First-principles data

## orthorhombic YFe₅Al₇ [Imm2]
r2SCAN results
density: 4.91 g/cm³
energy above competing phases: -4 meV/atom
cohesive energy: 4.41 eV/atom
states at Fermi level: 0.39 per eV per atom